Simulation summary

The (110) facet of ordered TiGe0.5Si1.5 (C2221) (top layer 2 Si, then 2 Ti) was studied in r2SCAN meta-GGA, where its surface energy equals 1.84 J/m².